First-principles data

Task: estimate the DFT (r2SCAN) result for Sr2PtCuN (P4/mmm) (remark: metallic, and in good metals electrons carry most of the heat).
Answer: Pugh's ratio B/G 1.87, speed of longitudinal sound waves 4.17 km s⁻¹, vt 2.33 km s⁻¹, vm 2.60 km s⁻¹, θ_Debye 282 K and theoretical minimum κL 0.66 W/mK

Task: estimate the r2SCAN+rVV10 result for AsP (P21/m).
Answer: Pugh's ratio B/G 1.24, speed of longitudinal sound waves 3.93 km s⁻¹, vt 2.45 km s⁻¹, vm 2.70 km s⁻¹, θ_Debye 280 K and theoretical minimum κL 0.60 W/mK

Q: What does DFT (r2SCAN) give for TaWO6 (Fm-3m) (remark: metallic, and in good metals electrons carry most of the heat)?
A: The Pugh's ratio B/G is 2.18, the speed of longitudinal sound waves is 7.45 km s⁻¹, the vt is 3.98 km s⁻¹, the vm is 4.44 km s⁻¹, the θ_Debye is 544 K and the theoretical minimum κL is 1.4 W/mK.

Task: estimate the DFT (r2SCAN) result for La3YMg (C2/m) (remark: metallic, and in good metals electrons carry most of the heat).
Answer: Pugh's ratio B/G 1.73, speed of longitudinal sound waves 3.17 km s⁻¹, vt 1.81 km s⁻¹, vm 2.01 km s⁻¹, θ_Debye 184 K and theoretical minimum κL 0.36 W/mK

Q: What does DFT (r2SCAN) give for Ba3LuB9O18 (P63/m)?
A: The Pugh's ratio B/G is 1.82, the speed of longitudinal sound waves is 4.87 km s⁻¹, the vt is 2.74 km s⁻¹, the vm is 3.05 km s⁻¹, the θ_Debye is 396 K and the theoretical minimum κL is 1.1 W/mK.

Q: What does DFT (r2SCAN) give for Y4Au3Ga (Pmm2) (remark: metallic, and in good metals electrons carry most of the heat)?
A: The Pugh's ratio B/G is 3.88, the speed of longitudinal sound waves is 3.58 km s⁻¹, the vt is 1.57 km s⁻¹, the vm is 1.77 km s⁻¹, the θ_Debye is 183 K and the theoretical minimum κL is 0.45 W/mK.

Q: What does DFT (r2SCAN) give for Ca3In2Si4 (C2/m) (remark: metallic, and in good metals electrons carry most of the heat)?
A: The Pugh's ratio B/G is 2.01, the speed of longitudinal sound waves is 4.86 km s⁻¹, the vt is 2.66 km s⁻¹, the vm is 2.96 km s⁻¹, the θ_Debye is 309 K and the theoretical minimum κL is 0.69 W/mK.

Q: What does DFT (r2SCAN) give for MgAg2Al2 (C2/m) (remark: metallic, and in good metals electrons carry most of the heat)?
A: The Pugh's ratio B/G is 2.92, the speed of longitudinal sound waves is 4.66 km s⁻¹, the vt is 2.26 km s⁻¹, the vm is 2.54 km s⁻¹, the θ_Debye is 292 K and the theoretical minimum κL is 0.76 W/mK.

Task: estimate the DFT (r2SCAN) result for Sc4C2BiAs (P-6m2) (remark: metallic, and in good metals electrons carry most of the heat).
Answer: Pugh's ratio B/G 2.08, speed of longitudinal sound waves 5.37 km s⁻¹, vt 2.91 km s⁻¹, vm 3.25 km s⁻¹, θ_Debye 371 K and theoretical minimum κL 0.92 W/mK

Task: estimate the r2SCAN+rVV10 result for TcBr3 (technetium tribromide) (Pmmn).
Answer: Pugh's ratio B/G 2.00, speed of longitudinal sound waves 2.40 km s⁻¹, vt 1.32 km s⁻¹, vm 1.47 km s⁻¹, θ_Debye 145 K and theoretical minimum κL 0.31 W/mK

Task: estimate the DFT (r2SCAN) result for beta-zirconium oxide phosphate.
Answer: Pugh's ratio B/G 2.45, speed of longitudinal sound waves 8.16 km s⁻¹, vt 4.20 km s⁻¹, vm 4.70 km s⁻¹, θ_Debye 591 K and theoretical minimum κL 1.6 W/mK

Task: estimate the DFT (r2SCAN) result for TlNbO4 (P2/c).
Answer: Pugh's ratio B/G 3.08, speed of longitudinal sound waves 5.25 km s⁻¹, vt 2.50 km s⁻¹, vm 2.81 km s⁻¹, θ_Debye 357 K and theoretical minimum κL 1.0 W/mK